MS-PBEl run on MnTe [F-43m] finished: volume of the conventional unit cell = 263.1 Å³, number of formula units Z = 4
r2SCAN+rVV10 run on Sn5K2Cl12 [C2/m] finished: volume of the conventional unit cell (38 atoms) = 1097 Å³, volume per atom = 28.88 Å³
GGA-PBEsol run on Al2LaPbO6 [R32] finished: unit cell volume (hexagonal axes, Z = 3) = 323.2 Å³
PET-MAD-S 1.6 (machine-learned potential) run on CsAcTe2 [R-3m] finished: cell volume V (hexagonal axes) = 543.4 Å³, number of formula units Z = 3
r²SCAN run on AuTi3N [Pm-3m] finished: unit-cell volume (Z = 1) = 69.75 Å³, volume per atom = 13.95 Å³
GGA-PBEsol run on In3GaAl2PN5 [Cm] finished: unit cell volume (24 atoms) = 341.4 Å³
r²SCAN run on CoBa4O5 [Immm] finished: volume of the unit cell = 372.4 Å³, number of formula units Z = 2
r²SCAN run on BeYBO4 [I-4] finished: unit cell volume = 133.8 Å³, number of formula units Z = 2
HSE run on MoTaCN [P-3m1] finished: volume of the conventional unit cell (8 atoms) = 84.30 Å³
PW91 run on cubic PbCsBr3 [Pm-3m] finished: volume of the conventional unit cell = 215.9 Å³, number of atoms in the cell = 5
r²SCAN run on CoSi4 [P-3m1] finished: cell volume (Z = 2) = 149.7 Å³
r²SCAN run on Co2Ag2O7 [Fd-3m] finished: unit-cell volume = 887.9 Å³, number of atoms in the cell = 88, volume per atom = 10.09 Å³
vdW-DF3-opt1 run on AuCuBa2 [P63/mmc] finished: unit cell volume (8 atoms) = 286.9 Å³
PET-OMat-S (machine-learned potential) run on L12 Ir3Hf finished: unit-cell volume (Z = 1) = 62.35 Å³
OFR2 run on ZrY3O [Pm-3m] finished: unit cell volume (5 atoms) = 110.7 Å³
PET-OMat-S (machine-learned potential) run on Hg4S3Te [Cm] finished: cell volume V = 469.2 Å³, number of atoms in the cell = 16